Simulation summary

crystal, space group, case, method, remark, result
NbTe3, Cmcm, -, r²SCAN, -, electron phonon coupling lambda 0.49; three lowest branches share of lambda 20 %; superconducting temperature 0.77 K; superconducting temperature anisotropic 0.82 K; superconducting temperature by McMillan's formula 0.90 K; superconducting temperature by Allen and Dynes formula 0.92 K
CaVMnP₂, "I-4m2, #119", -, r²SCAN, -, elastic constant (C11) 129 GPa; elastic constant (C12) 45.7 GPa; elastic constant (C13) 35.2 GPa; elastic constant (C33) 69.1 GPa; elastic constant (C44) 17.8 GPa; elastic constant (C66) 56.9 GPa
Al4GaSb5, "Imm2, #44", "Tm-for-Ga substitution, at the chemical potential limit most favorable to the defect", r2SCAN+rVV10 with HSE06 band edges, -, formation energy with Fermi level at valence band top (charge 0) 1.95 eV; formation energy with Fermi level at valence band top (charge -1) 3.84 eV; formation energy with Fermi level at valence band top (charge -2) 5.56 eV; formation energy with Fermi level at valence band top (charge -3) 7.38 eV
CuBSeS, "I2₁2₁2₁, #24", -, r²SCAN, signs depend on the cell's orientation, piezoelectric stress coefficient (e14) 0.03 C/m²; piezoelectric stress coefficient (e25) 0.01 C/m²; piezoelectric stress coefficient (e36) 0.19 C/m²
TiW3B4, Pmm2, -, PET-OMAD-S (machine-learned potential), -, shear modulus (Hill average) 188.0 GPa; Young's modulus (Hill average) 463.0 GPa; Poisson's ratio (Hill average) 0.231; longitudinal speed of sound in a polycrystal 6.410 km/s; transverse speed of sound in a polycrystal 3.790 km/s; elastic Debye temperature 576.6 K
MgTiCoIr, "F-43m, #216", -, r²SCAN, -, "sizes of spin moments (with spin-orbit coupling, Co) 1.15 μB"
BaAl₄S₇, "Pmn2₁, #31", at 300 kelvin, r²SCAN, -, lattice thermal conductivity 1.1 W/(m K); isotopically pure lattice thermal conductivity 1.1 W/(m K); lattice thermal conductivity in 100 nm grains 1.0 W/(m K); lattice thermal diffusivity 0.72 mm²/s; isochoric heat capacity 1.54 MJ/(m³ K); heat capacity weighted anharmonic linewidth percent of frequency 2.7
LiAlTiO₄, "Imma, #74", -, the RPA on the bulk modulus (on r2SCAN's orbitals), -, bulk modulus by the RPA 149 GPa